Crystal  Space group  Method  Result
trigonal Cd₂MnBr₆  #162  r2SCAN+U+rVV10  single-layer thickness (outermost atoms, center to center) 3.11 Å; single-layer strain on separation from the parent crystal 0.0 %; bulk interlayer spacing 6.27 Å; closest interlayer contact distance 3.87 Å
tetragonal CaLa₂Al  #123  DFT-r2SCAN  unscreened free-electron (Drude) plasma energy 2.09 eV; smallest principal value of unscreened ħω_p 1.78 eV; lowest plasmon energy 10.49 eV; plasmonic FOM (−Re ε/Im ε) at 633 nm 0.50; solar absorptance at zero transmittance 41 %; VLT (10 nm film) 33 %